Calculated properties

compound & space group & functional & volume [Å³ per atom] \\
\hline
tetragonal Ga$_{3}$PtLa & No. 107 & vdW-DF2 & 22.6 \\
hexagonal In$_{2}$AgSr$_{3}$Ba$_{3}$ & No. 189 & DFT-r2SCAN & 42.0 \\
RbGeIO6 & P312 & DFT-r2SCAN & 15.7 \\
Pb2As2Po5 & P-3m1 & r²SCAN+rVV10 & 32.5 \\
tetragonal Pt$_{2}$BaP & No. 141 & DFT-r2SCAN & 26.2 \\
Ag6InSn & Fm-3m & DFT-r2SCAN & 18.6 \\
orthorhombic SnYLaBaOS & No. 63 & r²SCAN+rVV10 & 25.3 \\
trigonal PbH$_{2}$CdO$_{2}$Cl$_{2}$ & No. 156 & rev-vdW-DF2 & 16.7 \\
orthorhombic Al$_{2}$PtIr & No. 67 & PET-OMAD-S (machine-learned potential) & 14.1 \\
hexagonal GaTi$_{4}$CN$_{2}$ & No. 194 & DFT-r2SCAN & 11.4 \\
monoclinic VS$_{3}$O$_{9}$ & No. 9 & r²SCAN+U & 13.8 \\
monoclinic C$_{15}$H$_{12}$N$_{2}$O$_{2}$S & No. 4 & r²SCAN+rVV10 & 9.9 \\
Ga2V3O8 & Cmce & DFT-r2SCAN & 10.7 \\
Nb3TaC3 & Cmcm & PET-OMAD-S (machine-learned potential) & 12.3 \\
Mg3ZnS3Te & Pm & DFT-PBEsol & 23.9 \\
rhombohedral Be$_{3}$YAs$_{3}$ & No. 148 & DFT-r2SCAN & 17.9 \\